We ran PBE0 on In(Sn)-N(O) in rutile tin dioxide (remark: In_Sn–N_O(+4) may not be converged; N_O(+4) may not be converged; the host may rearrange around N_O(+4)) and found that its pairing energy for (In(Sn)-N(O))⁴⁺ formed from In(Sn)⁰ + N(O)⁴⁺ (energy cost of separating the pair) is 3.32 eV.
We ran r2SCAN meta-GGA on Al(Si)-Al(Si) in sinoite (disilicon dinitride oxide) and found that its pairing energy for (Al(Si)-Al(Si))⁰ formed from Al(Si)⁰ + Al(Si)⁰ (energy cost of separating the pair) is 0.15 eV, its pairing energy for (Al(Si)-Al(Si))¹⁻ formed from Al(Si)¹⁻ + Al(Si)⁰ (energy cost of separating the pair) is 0.18 eV and its pairing energy for (Al(Si)-Al(Si))²⁻ formed from Al(Si)¹⁻ + Al(Si)¹⁻ (energy cost of separating the pair) is -0.88 eV.
We ran HSE06 hybrid DFT on Li(Zn)-N(O) in ZnO (zinc oxide) (remark: Li_Zn probably holds its hole too weakly here) and found that its pairing energy for (Li(Zn)-N(O))¹⁻ formed from Li(Zn)¹⁻ + N(O)⁰ (energy cost of separating the pair) is 0.28 eV.
When Sc(Zr)-Ta(Zr) in monoclinic zirconia is calculated with PBE0, the pairing energy for (Sc(Zr)-Ta(Zr))¹⁺ formed from Sc(Zr)⁰ + Ta(Zr)¹⁺ (energy cost of separating the pair) is 0.04 eV, the pairing energy for (Sc(Zr)-Ta(Zr))⁰ formed from Sc(Zr)¹⁻ + Ta(Zr)¹⁺ (energy cost of separating the pair) is 0.24 eV and the pairing energy for (Sc(Zr)-Ta(Zr))¹⁻ formed from Sc(Zr)¹⁻ + Ta(Zr)⁰ (energy cost of separating the pair) is 0.04 eV.
When interstitial H next to interstitial H in h-BN (P63/mmc) is calculated with r2SCAN meta-GGA, the pairing energy for (H(i)-H(i))⁰ formed from H(i)¹⁻ + H(i)¹⁺ (energy cost of separating the pair) is 2.98 eV and the pairing energy for (H(i)-H(i))²⁻ formed from H(i)¹⁻ + H(i)¹⁻ (energy cost of separating the pair) is -0.77 eV.
When In(Ga)-N(O) in beta-gallium oxide (C2/m) is calculated with PBE0 (remark: In_Ga–N_O(+4) can rearrange into a lower defect; In_Ga–N_O(+4) has rearranged away from the named sites; In_Ga–N_O(+4) may not be converged; the host may rearrange around In_Ga–N_O(+4)), the pairing energy for (In(Ga)-N(O))⁴⁺ formed from In(Ga)⁰ + N(O)⁴⁺ (energy cost of separating the pair) is -1.67 eV.
We ran PBE0 on S(O)-Sn(Hf) in baddeleyite-type hafnium oxide (remark: the host may rearrange around S_O–Sn_Hf(+6); S_O–Sn_Hf(+6) may not be converged; the host may rearrange around S_O(+6); S_O(+6) may not be converged; a level of S_O–Sn_Hf may be missing) and found that its pairing energy for (S(O)-Sn(Hf))⁶⁺ formed from S(O)⁶⁺ + Sn(Hf)⁰ (energy cost of separating the pair) is 0.31 eV.
When a vacancy of Mo next to a vacancy of Mo in 2H-MoS2 (P63/mmc) is calculated with HSE06 hybrid DFT (remark: v_Mo–v_Mo can rearrange into a lower defect), the pairing energy for EF at the VBM (energy cost of separating the pair) is 2.73 eV, the pairing energy for EF at midgap (energy cost of separating the pair) is 2.27 eV and the pairing energy for neutral defects (energy cost of separating the pair) is 2.73 eV.